Simulation summary

Compound & Symmetry & System & Method & Result \\
\hline
ZrSi$_{2}$ & #63 & neutral Zr vacancy, zirconium-rich environment & r²SCAN & formation energy 3.75 eV \\
CoPdAl2 & P4/mmm & - & r²SCAN & magnetisation 0.25 T; spin polarisation at Fermi level 22 % \\
Hf$_{3}$GeO$_{8}$ & #121 & - & HSE & calculated band gap 6.37 eV \\
Mo$_{4}$RhCr$_{3}$Cu$_{6}$O$_{24}$ & #148 & - & HSE & calculated least direct gap 1.93 eV \\
UY$_{2}$Ca$_{3}$N$_{6}$ & #12 & - & r²SCAN & electrons per atom (filled shells, Y 4d) 1.5; band centre from the valence band top (filled shells, Y 4d) -1.66 eV; electrons per atom (filled shells, U 6d) 2.0; band centre from the valence band top (filled shells, U 6d) -2.26 eV; electrons per atom (filled shells, U 5f) 2.6; band centre from the valence band top (filled shells, U 5f) -0.95 eV \\
AlIn$_{2}$Sc$_{3}$ & #123 & - & GGA-PBEsol & current weighted mean free path at 300 K 7.2 nm; size of the currents spin polarisation 0.0 % \\
PdF$_{4}$ & #43 & - & GW (G₀W₀@r2SCAN) & calculated band gap 3.35 eV \\
Au$_{2}$IrSc$_{4}$ & #166 & - & r²SCAN & mean Bader charge (Sc) 1.60 e; mean Bader charge (Ir) -2.01 e; mean Bader charge (Au) -2.19 e \\
Y$_{8}$CN$_{3}$ & #166 & La-for-Y substitution (next to 3 N), substituted fraction x = 1/32 & MVS & density of states within about 0.4 eV of the Fermi level 0.579 states/eV per atom \\
PdN$_{2}$O$_{6}$ & #14 & - & r2SCAN+rVV10 & bulk over shear modulus 2.24; longitudinal sound speed 3.82 km/s; transverse sound speed 2.02 km/s; mean sound speed 2.26 km/s; Debye temperature 296 K; minimum lattice thermal conductivity 0.85 W/(m K) \\
Pb2Hg2SeTe3 & P-4m2 & - & GGA-PBEsol & hole mass (harmonic mean over directions) 0.379 m_e \\
RuCoLa$_{2}$Si$_{2}$ & #115 & - & r²SCAN & magnetic moment 0.00 μB per atom \\
Al$_{3}$Fe$_{3}$Ge$_{2}$ & #2 & (01$\bar{1}$) surface plane & r²SCAN & work function 4.41 eV \\
MnNaSi$_{2}$O$_{6}$ clinopyroxene & - & - & r2SCAN+U & Curie temperature 17 K; mean field temperature 24 K; Curie Weiss temperature 24 K; magnon bandwidth 5.3 meV; spin wave stiffness 12 meV Å²; exchange stiffness 0.18 pJ/m \\
Mo$_{2}$VKO$_{8}$ & #15 & - & r2SCAN+U & effective density of valence states at 300 K 6.7e+20 per cm³; distance to the next valence band of its spin 0.00 eV; distance to the valence top of the other spin 2.15 eV \\
Al$_{4}$IrCaSi$_{2}$ & #123 & neutral Si on the Al site, supercell of 32 atoms & GGA-PBEsol & density of states within about 0.4 eV of the Fermi level 0.237 states/eV per atom \\
Ba2Mn(BO3)2 & C2/m & - & r2SCAN+U & formation energy -2.90 eV per atom \\
Sn$_{4}$SrNa$_{2}$ & #15 & - & r²SCAN & interband ε2 (3 eV) 16; interband ε2 (5 eV) 5.3 \\
Ca$_{4}$SbI$_{5}$ & #12 & - & r2SCAN+rVV10 & mean Bader charge (Ca) 1.48 e; mean Bader charge (Sb) -1.97 e; mean Bader charge (I) -0.79 e \\
Ir0.492Au0.508 & Fm-3m & random alloy & r²SCAN & mean nearest neighbour distances (Ir–Ir) 2.74 Å; mean nearest neighbour distances (Ir–Au) 2.86 Å; mean nearest neighbour distances (Au–Au) 2.83 Å \\
Hf$_{2}$La$_{2}$O$_{7}$ pyrochlore & - & interstitial H atom, growth conditions most conducive to defect formation & r2SCAN with HSE06 band edges & formation energy with Fermi level at valence band top (charge +1) -1.89 eV; formation energy with Fermi level at valence band top (charge -1) 5.10 eV \\
SnSrF$_{6}$ & #225 & F vacancy & r2SCAN with HSE06 band edges & transition level above valence band (+1/0) 5.16 eV; transition level below conduction band (+1/0) 2.93 eV; transition level above valence band (0/-1) 6.32 eV; transition level below conduction band (0/-1) 1.77 eV \\
KBaLaTi₂ReO₉ & P3m1, trigonal & - & r2SCAN+U & bulk modulus 191 GPa \\
Pt$_{4}$MnCa$_{2}$Si$_{3}$ & #115 & - & r²SCAN & magnetic moment 0.00 μB per atom \\